formula, space group, theory, result, lab value
tetragonal AsLi2NPu, "I4/mcm, No. 140", DFT-r2SCAN, cohesive energy 3.87 eV/atom; density 7.37 g/cm³; formation energy with spin-orbit coupling -1.072 eV/atom, -
tetragonal Ba2Ca, "I4/mmm, No. 139", DFT-r2SCAN, cohesive energy 2.04 eV/atom; density 2.95 g/cm³, -
NaLi2NpI6, R3, r2SCAN+rVV10, cohesive energy 3.18 eV/atom; density 4.86 g/cm³; formation energy with spin-orbit coupling -1.340 eV/atom, -
triclinic AgI2, "P-1, No. 2", r2SCAN+rVV10, cohesive energy 2.19 eV/atom; density 5.68 g/cm³; formation energy with spin-orbit coupling -0.159 eV/atom, -
orthorhombic AgBaSr2, "Cmcm, No. 63", DFT-r2SCAN, cohesive energy 2.25 eV/atom; density 3.81 g/cm³, -
tetragonal AuNiPd6, "P4/mmm, No. 123", DFT-r2SCAN, cohesive energy 4.10 eV/atom; density 12.53 g/cm³, -
orthorhombic B3PSb2, "Cmc2_1, No. 36", AFQMC, cohesive energy 4.468 eV/atom, -
NiPd6Zn, P4/mmm, DFT-r2SCAN, cohesive energy 3.99 eV/atom; density 11.09 g/cm³, -
orthorhombic AsLuSe, "Pnma, No. 62", DFT-r2SCAN, cohesive energy 4.77 eV/atom; density 8.58 g/cm³, -
rhombohedral Li3Np3S8U, "R-3m, No. 166", DFT-r2SCAN, cohesive energy 5.00 eV/atom; density 5.83 g/cm³; formation energy with spin-orbit coupling -1.815 eV/atom, -
CsK2P, Fm-3m, AFQMC, cohesive energy 1.774 eV/atom, -
orthorhombic BrI2Pu, "Immm, No. 71", r2SCAN+rVV10, cohesive energy 3.57 eV/atom; density 5.80 g/cm³; formation energy with spin-orbit coupling -1.510 eV/atom, -
rhombohedral La2Y3, "R-3m, No. 166", DFT-r2SCAN, cohesive energy 4.02 eV/atom; density 5.15 g/cm³, -
KHO, P21, AFQMC, cohesive energy 3.447 eV/atom, KHO (P21/m): cohesive energy 980.82 kJ/mol (298 K)
orthorhombic CaCuPuSe3, "Cmcm, No. 63", DFT-r2SCAN, cohesive energy 4.42 eV/atom; density 6.69 g/cm³; formation energy with spin-orbit coupling -1.594 eV/atom, -
orthorhombic BaS4Sr3, "Cmmm, No. 65", AFQMC, cohesive energy 4.824 eV/atom, -